Formula & Space group & Method & Remark & Result \\
\hline
K₃Ag₂MnBr₉ & P3̄m1, #164 & r2SCAN+U+rVV10 & - & largest local spin moment inside an integration sphere 4.30 μ_B \\
K₂NaMnO₄ & Fddd, #70 & r2SCAN+U, with HSE06's ε∞ & - & static dielectric constant κ 9.4 \\
MgAu₂Bi & P4/mmm, #123 & r2SCAN & - & average net Bader charge per Mg atom 1.64 e; average net Bader charge per Au atom -1.00 e; average net Bader charge per Bi atom 0.36 e \\
ScNiPdSn & F-43m & r2SCAN & - & real dielectric function ε1(633 nm) -2.7; imaginary part of the dielectric constant at a wavelength of 633 nm 15 \\
Ti₅Co & Cmcm, #63 & r2SCAN & - & resistivity × MFP, worst axis 18.5 ×10⁻¹⁶ Ω m² \\
V2SiO4 & Fd-3m & r2SCAN+U & - & volume 10.0 Å³ per atom \\
Ruddlesden–Popper SrNd₂Al₂O₇ & - & HSE06 & 4f levels left out & calculated energy gap 4.73 eV \\
PbCd₄S₃Se₂ & C2/m, #12 & HSE06 & - & calculated minimum direct band gap 1.895 eV \\